Simulation summary

| Crystal | Space group | Case | Method | Remark | Result |
|---|---|---|---|---|---|
| TiNiRhSn | F-43m, cubic | 119Sn Mössbauer spectrum | r²SCAN | - | Sn IS vs. CaSnO₃ or SnO₂ 1.21 mm/s; quadrupolar splitting for Sn 0.00 mm/s |
| ZrNiRhZn | I-4m2, tetragonal | - | r²SCAN | - | lightness (L*) 76; a* value 3; colour coordinate b* -3; chroma C* 4 |
| BaBe2N2 | I4/mcm | (101) surface, 7.0 Å film | PBEsol | - | surface energy per unit area 1.13 J/m^2 |
| NaCl-type LuN | - | - | r²SCAN | - | E_coh 6.63 eV per atom |
| Cu2FeGaO4 | P-3m1 | - | r²SCAN+U | - | shear modulus μ 58.9 GPa; E 158 GPa; Poisson coefficient 0.34; D_calc 5.90 g/cm3; bulk modulus B 157 GPa; elastic anisotropy (universal index) 2.4 |
| CaAu₂Zn₂In | P-3m1, trigonal | - | r²SCAN | - | average Bader volume of Ca 14.0 Å^3; average Bader volume of Au 27.4 Å^3; average Bader volume of Zn 16.3 Å^3; average Bader volume of In 18.8 Å^3 |
| Nb₂FeNiSn₂ | I-42d, tetragonal | - | r²SCAN | signs depend on the cell's orientation | ionic contribution to the clamped EO tensor element r63 1.32 pm/V; ionic contribution to the clamped EO tensor element r41 0.89 pm/V |
| amorphous germanium-selenium-sulfur (22 at.% Ge, 13 at.% Se and 65 at.% S) | - | - | r²SCAN+rVV10 | a learned potential made the glass | harmonic c_V at 500 K 0.506 J/g·K; harmonic c_V at 600 K 0.513 J/g·K |